With r2SCAN+rVV10, we obtain for monoclinic Sr$_5$InS$_6$ (C2/m) a magnetic moment of 0.00 μB per formula unit. Calculations on monoclinic Sb$_8$Te (C2/m) with r2SCAN+rVV10 yield a magnetic moment of 0.00 μB/formula unit. With r2SCAN meta-GGA, we obtain for Ti5S8 (C2/m) a magnetic moment of 0.00 μB per formula unit. Calculations on tetragonal CoNbO$_4$ (I4$_1$md) with r2SCAN+rVV10 yield a net magnetic moment of 0.00 μB per formula unit. With HSE06+D3, we obtain for CsSbO3 (R-3) a total magnetic moment of 0.00 μB/formula unit. With r2SCAN meta-GGA, we obtain for BaSrDyBiO6 (F-43m) (remark: 4f moments left out) a magnetic moment per formula unit of 0.00 μB. Calculations on orthorhombic GdCoSi$_3$ (Fmm2) with r2SCAN meta-GGA (remark: another spin order may be lower) yield a net magnetic moment of 6.93 μB/formula unit. Calculations on FeGeOS (P212121) with DFT (PBEsol) (remark: other calculations of this phase find no net moment) yield a total magnetic moment of 1.27 μB per formula unit. Calculations on triclinic Gd$_2$BiAuO$_6$ (P$\bar{1}$) with r2SCAN meta-GGA yield a total spin moment per formula unit of 0.00 μB. Calculations on monoclinic BaPoO$_3$ (P2$_1$/m) with r2SCAN meta-GGA yield a magnetic moment of 0.00 μB per formula unit. With r2SCAN+rVV10, we obtain for rhombohedral Pm$_2$SnI$_2$ (R$\bar{3}$m) (remark: 4f moments left out) a total spin moment of 0.00 μB/formula unit. Calculations on CuAu-type NiPt with r2SCAN meta-GGA yield a net magnetic moment of 1.26 μB/formula unit.